First-principles data

[r2SCAN with HSE06 band edges] NaCaSiO3(OH) (space group P21), Na vacancy defect (Vac_Na), Δμ at the growth limit of lowest defect ΔHf (remark: further charges may be stable): formation energy with Fermi level in mid gap = 0.21 eV
[r2SCAN with HSE06 band edges] Sc4C3 (space group I-43d), Hf on Sc's site, in the growth that favours it most (remark: further charges may be stable): formation energy with Fermi level in mid gap = 0.87 eV
[r2SCAN with HSE06 band edges] MgCd3O4 (space group P-43m), Al replacing Mg (Al_Mg), Δμ at the growth limit of lowest defect ΔHf (remark: Its formation energy is below zero at every Fermi level, so either the crystal takes up this defect in bulk, or a competing phase that would limit it isn't listed): formation energy with Fermi level in mid gap = -1.77 eV
[r2SCAN with HSE06 band edges] LiNbO2 (space group R3m), Cl replacing O (Cl_O), 3a site (0, 0, 0.42), most favorable growth conditions for the defect (remark: further charges may be stable): formation energy with Fermi level in mid gap = 3.30 eV
[r2SCAN+rVV10 with HSE06 band edges] Cu2InGaTe2Se2 (space group C2), Cu vacancy defect (Vac_Cu), 2b site (0, 0.27, 0.5), under growth conditions most favorable to the defect: formation energy with Fermi level in mid gap = -0.12 eV
[r2SCAN with HSE06 band edges] 8H-ZnS, Cu replacing Zn (Cu_Zn), Wyckoff position 2b at (1/3, 2/3, 0.12), growth conditions that minimize the defect formation energy: formation energy with Fermi level in mid gap = 0.05 eV
[r2SCAN with HSE06 band edges] BaSm2PtO5 (space group P4/mbm), antisite Pt on the Ba sublattice (Pt_Ba), Δμ at the growth limit of lowest defect ΔHf: formation energy with Fermi level in mid gap = 3.04 eV
[r2SCAN+rVV10 with HSE06 band edges] SnF4 (space group I4/mmm), F vacancy defect (Vac_F), Wyckoff position 4e (0, 0, 0.25), at the chemical potential limit most favorable to the defect: formation energy with Fermi level in mid gap = -0.14 eV
[r2SCAN with HSE06 band edges] GaAl3N4 (space group Pm), antisite Ga on the Al sublattice (Ga_Al), 1a site (0.5, 0, 0.33), most favorable growth conditions for the defect: formation energy with Fermi level in mid gap = 0.06 eV
[r2SCAN+rVV10 with HSE06 band edges] Hf2TeS6 (space group C2/m), Al replacing Hf (Al_Hf), Δμ at the growth limit of lowest defect ΔHf (remark: further charges may be stable): formation energy with Fermi level in mid gap = 0.22 eV
[r2SCAN+rVV10 with HSE06 band edges] DyAl3Cl12 (space group P3112), Si replacing Al (Si_Al), Wyckoff position 6c at (0.03, 0.44, 0.27), growth conditions giving the defect its lowest formation energy (remark: further charges may be stable): formation energy with Fermi level in mid gap = 0.67 eV
[r2SCAN+rVV10 with HSE06 band edges] Al2SbAs (space group I-42d), Al vacancy defect (Vac_Al), Δμ at the growth limit of lowest defect ΔHf (remark: further charges may be stable): formation energy with Fermi level in mid gap = 2.71 eV
[r2SCAN+rVV10 with HSE06 band edges] Ag2BeSnSe4 (space group I-4), Se vacancy, in the growth that favours it most (remark: further charges may be stable): formation energy with Fermi level in mid gap = 1.48 eV
[r2SCAN with HSE06 band edges] ilmenite-type CuVO3 (space group R-3), F on O's site, in the growth that favours it most (remark: further charges may be stable): formation energy with Fermi level in mid gap = 0.35 eV
[r2SCAN with HSE06 band edges] Y2Mo3O12 (space group P-421m), C on O's site, site 4e at 0.37 0.87 0.69, in the growth that favours it most (remark: further charges may be stable): formation energy with Fermi level in mid gap = 4.57 eV
[r2SCAN with HSE06 band edges] CdGa4P4S (space group R3m), Ga on Cd's site, in the growth that favours it most (remark: further charges may be stable): formation energy with Fermi level in mid gap = 0.26 eV
[r2SCAN with HSE06 band edges] Be2SnSiAs4 (space group I-4), C replacing As (C_As), Δμ at the growth limit of lowest defect ΔHf: formation energy with Fermi level in mid gap = 2.08 eV
[r2SCAN with HSE06 band edges] LaSeF (space group P63/mmc), Se vacancy defect (Vac_Se), Δμ at the growth limit of lowest defect ΔHf (remark: further charges may be stable): formation energy with Fermi level in mid gap = -0.50 eV
[r2SCAN with HSE06 band edges] stannite Cu2CdGeSe4, Se vacancy defect (Vac_Se), Δμ at the growth limit of lowest defect ΔHf (remark: further charges may be stable): formation energy with Fermi level in mid gap = 1.62 eV
[r2SCAN+rVV10 with HSE06 band edges] Cd3ZnTe4 (space group I-42m), native Cd interstitial (Cd_i), Δμ at the growth limit of lowest defect ΔHf (remark: further charges may be stable): formation energy with Fermi level in mid gap = 1.38 eV
[r2SCAN with HSE06 band edges] Cu2ScGaO4 (space group P-3m1), O vacancy defect (Vac_O), Wyckoff position 2d (1/3, 2/3, 0.42), most favorable growth conditions for the defect (remark: further charges may be stable): formation energy with Fermi level in mid gap = 3.28 eV
[r2SCAN with HSE06 band edges] NaRhZrO4 (space group Imma), Mg replacing Na (Mg_Na), Δμ at the growth limit of lowest defect ΔHf: formation energy with Fermi level in mid gap = 0.40 eV
[r2SCAN with HSE06 band edges] chalcopyrite AgAlS2, Cl replacing S (Cl_S), Δμ at the growth limit of lowest defect ΔHf: formation energy with Fermi level in mid gap = 0.97 eV
[r2SCAN with HSE06 band edges] Ta2Ni3S8 (space group Pbam), Ta vacancy defect (Vac_Ta), Δμ at the growth limit of lowest defect ΔHf (remark: further charges may be stable): formation energy with Fermi level in mid gap = 3.11 eV